DFT results

crystal; space group; theory; result
Mo2FeO6; P42/mnm, #136; r2SCAN+U; unit cell volume (Z = 2) 200.0 Å³
Ta2Pb5O8I4; P1, #1; r2SCAN+rVV10; unit cell volume (Z = 1) 428.6 Å³
NbO-type MoN; -; DFT (r2SCAN); unit cell volume (Z = 3) 68.64 Å³
NbFeO2F2; Imma, #74; PBE+U; "unit cell volume 299.0 Å³; number of atoms in the cell 24"
Pt2VS3Se3; P3m1, #156; rVV10; "unit cell volume (9 atoms) 183.3 Å³; volume per atom 20.36 Å³"
NiPdGe2; Pmn21, #31; PET-OMat-S (machine-learned potential); unit cell volume (Z = 2) 121.8 Å³
Ni2MnTa; P4/mmm, #123; PET-OMat-S (machine-learned potential); "unit cell volume 50.38 Å³; number of formula units Z 1"
Cs5AgI4; I4/mmm; DFT-PBEsol; unit cell volume (20 atoms) 1102 Å³
AuPd; Pm-3m, #221; PW91; unit cell volume (2 atoms) 33.69 Å³
double perovskite RuCoY2O6; -; r2SCAN+U; unit cell volume (Z = 2) 228.6 Å³
Ag3CuHf4Ge8; I-42m, #121; PET-OMat-S (machine-learned potential); "unit cell volume 566.5 Å³; number of formula units Z 2; volume per atom 17.70 Å³"
HfSrO3; Imma, #74; PET-MAD-S 1.6 (machine-learned potential); "unit cell volume 273.3 Å³; number of atoms in the cell 20"